With r2SCAN+rVV10, we obtain for trigonal LiZr₃Te₆ (P-31m) a cell volume (10 atoms) of 287.6 Å³. With r2SCAN+rVV10, we obtain for trigonal Ti₃SSe₅ (P3m1) a cell volume of 194.2 Å³, a number of formula units Z of 1 and a volume per atom of 21.58 Å³.